crystal  symmetry  method  result
KZrF5·H2O  P21/c  r²SCAN  conventional cell volume (80 atoms) 1000 Å³
Ni2AuIn4  R-3m  AM05  conventional cell volume (hexagonal axes, Z = 3) 406.2 Å³; volume per atom 19.34 Å³
TiTa  Cmmm  GGA-PBEsol  conventional cell volume (Z = 10) 341.3 Å³
ScB₅N₆  P3m1  PBE+D3(BJ)  conventional cell volume (Z = 1) 126.4 Å³
WRuAl₂  Amm2  HSE  conventional cell volume (16 atoms) 230.2 Å³
GaB₃N₂P₂  Pmm2  rVV10  conventional cell volume (Z = 1) 111.8 Å³
CsBeAuS2  Cmme  r²SCAN  conventional cell volume (20 atoms) 487.6 Å³; volume per atom 24.38 Å³
hydrodresserite (BaAl₂(CO₃)₂(OH)₄·3H₂O)  -  r2SCAN+rVV10  conventional cell volume (56 atoms) 491.1 Å³
CeMnSi  P4/nmm  PET-OMat-S (machine-learned potential)  conventional cell volume (6 atoms) 111.5 Å³
AcAlO₃  Pm3̄m  r²SCAN  conventional cell volume (5 atoms) 57.65 Å³
LiBaBiCl₆  P312  r²SCAN  conventional cell volume (9 atoms) 270.9 Å³; volume per atom 30.10 Å³
Pt₂NiAg₂Cu₇  Pmmm  MACE-MPA-0 (machine-learned potential)  conventional cell volume (Z = 1) 162.7 Å³
Cu2In  P4/nmm  r²SCAN  conventional cell volume 92.98 Å³; number of atoms in the cell 6
HgZn2S2Se  Cm  GGA-PBEsol  conventional cell volume (12 atoms) 265.1 Å³
EuRuGa₂  Cmcm  r²SCAN  conventional cell volume 314.9 Å³; number of atoms in the cell 16
Hf3ZrN4  Pm-3m  MS2  conventional cell volume 92.02 Å³; number of formula units Z 1
Rb₂PbPBr  Cmmm  GGA-PBE  conventional cell volume (10 atoms) 406.0 Å³
Co₂ZrSi₂  I4/mmm  GGA-PBEsol  conventional cell volume (10 atoms) 131.5 Å³
Zn₃SnSSe₂Te  Pmm2  GGA-PBEsol  conventional cell volume (Z = 1) 166.1 Å³
MgNi3Ag2  P-3m1  GGA-PBEsol  conventional cell volume (6 atoms) 80.28 Å³
Ba₂CN₂Cl₂  C2/m  SG4  conventional cell volume 338.0 Å³; number of atoms in the cell 14
Na3Al3Ga2N6  P-6  SevenNet-l3i5 (machine-learned potential)  conventional cell volume 174.6 Å³; number of atoms in the cell 14
Ga₂AlB₂As₅  R3m  r2SCAN+rVV10+SOC  conventional cell volume (hexagonal axes, 30 atoms) 567.4 Å³
GeSb2Te4  R3m  rev-vdW-DF2  conventional cell volume (hexagonal axes) 654.7 Å³; number of atoms in the cell 21
ScAs₂O₄Cl  Amm2  r²SCAN  conventional cell volume 227.4 Å³; number of atoms in the cell 16; volume per atom 14.21 Å³
FeB-type TiB  -  revTPSS  conventional cell volume 83.68 Å³; number of atoms in the cell 8
Li₇Mg  P6̄m2  PET-OMAD-S (machine-learned potential)  conventional cell volume (Z = 1) 161.4 Å³
YAgTe₂  P2/m  MACE-MPA-0 (machine-learned potential)  conventional cell volume (8 atoms) 256.8 Å³
Li₂ThBi₂  P3̄m1  HSE12+SOC  conventional cell volume 140.0 Å³; number of atoms in the cell 5
Mg3Be8Al6Ge2N16  C2/m  r²SCAN  conventional cell volume (70 atoms) 638.4 Å³; volume per atom 9.120 Å³
RbNaMgSe2  I-4m2  GGA-PBEsol  conventional cell volume 283.4 Å³; number of formula units Z 2; volume per atom 28.34 Å³
PbSe2  Pa-3  HISS  conventional cell volume 374.0 Å³; number of formula units Z 4